With r2SCAN+rVV10, we obtain for InGaWOx glass (In:Ga:W = 50:31:19) (remark: a learned potential made the glass) a density d of 6.41 g/cm3.
With r2SCAN, we obtain for Nb5Ag [Cmmm] (-3% uniaxial strain along [100]) a min. optical phonon freq. at Γ (imag. as negative) of 102.7 1/cm.
Calculations on Rb3LiPu2Se6 [C2/m] with r2SCAN+rVV10 yield an effective density of states at the valence band edge at 300 K of 5e+20 cm⁻³, a separation of the two highest valence bands in the VBM spin channel of 0.00 eV and a separation of the valence-band edges of the two spin channels of 0.56 eV.
With HSE06, we obtain for Zn5NiO6 [C2/m] an effective mass of electrons of 0.24 m_e.
Calculations on the (010) surface of AgInTiS3 [Cmcm] (ending in Ag over In) with r2SCAN yield an electron work function of 4.39 eV.
Calculations on IrSe2 [C2/m] with r2SCAN yield an Ir 5d PDOS at EF (states/eV/Ir atom) of 0.25 and a Se 4p PDOS at EF (states/eV/Se atom) of 0.18.
With PBEsol, we obtain for AlIn3As3Sb [Pmm2] (under 1 GPa pressure) a min. optical phonon freq. at Γ (imag. as negative) of 36.68 1/cm.
Calculations on SnEuP [P4/nmm] with r2SCAN+U yield a mean local plus induced spin moment per Eu atom of 6.91 μ_B.
Calculations on CuHf [P4/nmm] with HISS (remark: without LO-TO splitting) yield a highest-frequency Γ mode without LO–TO splitting of 179 1/cm.
Calculations on a vacant S site in ZnCdS2 [Pmc21] (at (0, 0.18, 0.39), Wyckoff 2a) with r2SCAN with HSE06 band edges (remark: further charges may be stable) yield a ZPL (h⁺ capture at q = +1) of 1.59 eV, a structural relaxation energy after a defect of charge +1 captures a hole of 1.32 eV, a ⟨ħω⟩ (h⁺ capture, initial q = +1) of 12 meV, a lower-bound Huang-Rhys factor for capture of a hole by the defect with charge +1 of 106.9 and a classical barrier ΔEb for non-radiative hole capture in the +1 charge state of 0.01 eV.
Calculations on Rh3BaGe2 [Imma] with r2SCAN yield a volume-normalised absorption cross-section of a small spherical particle in water over 400–700 nm of 19 μm²/μm³ and a volume-normalised absorption cross-section of a small spherical particle in water over 700–1350 nm of 5.8 μm²/μm³.
Calculations on Pd5PtSn4 [Immm] with r2SCAN yield a 5p orbital population per Sn atom (occupied states) of 2.6 and an occupied Sn 5p band center relative to the Fermi level of -3.73 eV.
With r2SCAN, we obtain for Ga3Cu4PdY2 [P-4m2] a main component Vzz of the EFG tensor at Y of 2.32 ×10²¹ V/m², a quadrupole asymmetry parameter for yttrium of 0.01, a main component Vzz of the EFG tensor at Pd of -1.12 ×10²¹ V/m², a quadrupole asymmetry parameter for palladium of 0.00, a modulus of the palladium nuclear quadrupole coupling e²Qq/h of 17.9 MHz and a frequency of the uppermost Pd NQR line of 5.36 MHz.
With HSE06, we obtain for Cs2NaFeC6N6 [P21/c] an ε∞ of 2.43, a refraction index of 1.56, a birefringence of 0.016, a reflectance R (hν < Eg) of 0.047 and an αel of 24.1 Å³ per formula unit.
With LDA, we obtain for BeNaSb [P63/mmc] a calculated direct band gap of 1.567 eV.
Calculations on GaCuZr [P63/mmc] with r2SCAN yield a bulk elastic modulus of 132 GPa.
Calculations on O vacancy in Ca2SiB2O7 [P-421m] (site 8f at 0.08 0.18 0.81) with r2SCAN with HSE06 band edges (remark: further charges may be stable) yield an emission FWHM at 300 K for hole capture in charge state -1 of 0.92 eV.
Calculations on LaCuMnSe3 [P21/m] with r2SCAN yield a bulk-to-shear modulus ratio of 2.02, a longitudinal elastic wave velocity (vl) of 4.04 km/s, a vt of 2.21 km/s, an average elastic wave velocity vm of 2.46 km/s, a Debye temperature of 259 K and a minimum lattice thermal conductivity κ_min of 0.59 W m-1 K-1.
With mBEEF, we obtain for SnPdAg2 [P4/mmm] a N(E) within ~0.4 eV of EF of 0.366 states/eV per atom.
With r2SCAN, we obtain for La2AgSi [P21/m] a shear modulus of 23.3 GPa, an E-modulus of 61.5 GPa, a negative ratio of transverse to axial strain of 0.32, a ρ_calc of 6.17 g/cm3, an incompressibility K of 56.1 GPa and a universal anisotropy index A^U of 0.71.
With r2SCAN + SOC, we obtain for Tl3NbSe4 [I-43m] a r2SCAN gap with SOC of 1.93 eV.
With HSE06, we obtain for Ti3Zr3C4 [C2] (using the Zr3Mo3C4 cell parameters) a calculated VBM–CBM gap of 0.00 eV.
With r2SCAN, we obtain for ScNaTe2 [P63/mmc] a static k value of 17.2.
With LDA, we obtain for ZrLiNaF6 [P312] a mean atomic volume of 11.6 Å^3/atom.
With r2SCAN + SOC, we obtain for electrons as charge carriers in geversite (PtSb2) (remark: The undoped crystal's own electrons and holes change the coefficient by 10 μV/K or more up to 10¹⁹ per cm³ at 300 K, up to 10²⁰ at 600 K and up to 10²⁰ at 900 K, and the second set's often at heavier doping and lower temperature too. Those values, of which some even have their sign reversed, hang on the gap, and on giving electrons and holes the same relaxation time. HSE06 gives these bands a gap of 0.11 eV) a Seebeck coefficient at 300 K and a carrier concentration of 1e+18 cm⁻³ of 40 μV K⁻¹, a Seebeck coefficient at 300 K and a carrier concentration of 1e+19 cm⁻³ of -53 μV K⁻¹, a Seebeck coefficient at 300 K and a carrier concentration of 1e+20 cm⁻³ of -113 μV K⁻¹ and a Seebeck coefficient at 300 K and a carrier concentration of 1e+21 cm⁻³ of -41 μV K⁻¹.
With r2SCAN+rVV10, we obtain for SrBa8Sb6 [R-3] (300 K) a frequency at which the normalised accumulated lattice thermal conductivity reaches 50% of 23 1/cm and a frequency at which the normalised accumulated lattice thermal conductivity reaches 90% of 73 1/cm.
With r2SCAN+rVV10, we obtain for Ni11Ge2Te4 [P4mm] a 5s orbital population per Te atom (occupied states) of 1.8, an occupied Te 5s band center relative to the Fermi level of -12.33 eV, a 5p orbital population per Te atom (occupied states) of 4.3 and an occupied Te 5p band center relative to the Fermi level of -4.30 eV.
With r2SCAN, we obtain for Pd2PtAu8 [C2/m] (remark: metallic, and in good metals electrons carry most of the heat) a bulk-to-shear modulus ratio of 4.98, a longitudinal elastic wave velocity (vl) of 3.47 km/s, a vt of 1.38 km/s, an average elastic wave velocity vm of 1.56 km/s, a Debye temperature of 182 K and a minimum lattice thermal conductivity κ_min of 0.53 W m-1 K-1.
Calculations on Pd2Zr3Si3 [Cmcm] with PET-OMat-S (machine-learned potential) yield a min. optical phonon freq. at Γ (imag. as negative) of 76.53 1/cm.
Calculations on Li2CuRhF8 [Cmmm] with r2SCAN+U yield a formation energy relative to the convex hull of 22 meV per atom and a ρ_calc of 4.18 g/cm3.
Calculations on Au2KO4 [I41/a] with r2SCAN (remark: may be too low, without LO-TO splitting) yield a max. phonon frequency of 673 1/cm.
With r2SCAN, we obtain for Sc4SbS2 [Cmcm] a DOS at EF of 0.37 per eV per atom.